Computed values

| Compound | Space group | Case | Functional | Change of net moment [μB] |
|---|---|---|---|---|
| orthorhombic yttrium orthoferrite | Pnma | neutral Fe vacancy (VFe), Fe-rich limit | r2SCAN+U | 2 |
| K2FeP2O7 | P-421m | neutral O vacancy (VO), Wyckoff position 4e at (0.36, 0.86, 0.77), O-rich limit | r2SCAN+U | 0.0 |
| scheelite zirconium germanate | - | neutral Ge vacancy (VGe), Ge-rich limit | r2SCAN | 0.0 |
| NaFe3(SO4)2(OH)6 | C2 | neutral Fe vacancy (VFe), Fe-rich chemical potential, lattice site 4c, frac. coords. [0.25, 0.73, 1.0] | r2SCAN+U | 2 |
| CaZrSi2O7 | C2 | neutral Si vacancy, Si-rich | r2SCAN | 0.0 |
| Ba2NbWO6 | Fm-3m | neutral Nb vacancy (VNb), Nb-rich limit | r2SCAN+U | 1 |
| BaV6O11 | Cmcm | neutral O vacancy, site 8f at 0 0.33 0.08, O-rich | r2SCAN+U | 2 |
| ordered Hg0.5Cd0.5S | P-4m2 | neutral Cd vacancy (VCd), Cd-rich limit | r2SCAN+rVV10 | 0.0 |